First-principles data

When ZrNbCr (space group Imma) is calculated with r2SCAN meta-GGA, the ΔH_f is 0.09 eV atom⁻¹.
When rhombohedral Mg2CdHg4Te7 (space group R3m, #160) is calculated with r²SCAN+SOC (remark: doubtful: it includes the strain energy of another functional's geometry), the ΔH_f is -0.50 eV atom⁻¹.